Computed values

zincblende Sn0.5Ge0.5 / PET-OMAD-S (machine-learned potential) / unit cell volume 228.1 Å³ / number of atoms in the cell 8 / volume per atom 28.51 Å³
Sc3Ga2N5 (I4/mmm) / DFT (PBEsol) / unit cell volume 211.3 Å³ / number of atoms in the cell 20 / volume per atom 10.57 Å³
2H-SiC / WC / unit cell volume (Z = 2) 41.60 Å³ / volume per atom 10.40 Å³
intermetallic SmNiSn4 (#63) / DFT (PBE) / unit cell volume (Z = 4) 578.9 Å³